Within r2SCAN+rVV10 with HSE06 band edges, the cubic LaTe(100)/orthorhombic PbCl2(100) interface (remark: this method failed a lab check: a barrier's change between two metals on one substrate) is found to have an electron barrier height of 0.309 eV and a hole barrier height of 3.95 eV.
the hexagonal Cd(10-10)/orthorhombic LaAsTe(001) interface was studied in r2SCAN+rVV10 with HSE06 band edges (remark: this method failed a lab check: a barrier's change between two metals on one substrate), where its electron barrier height equals 0.0775 eV and its hole barrier height equals 0.378 eV.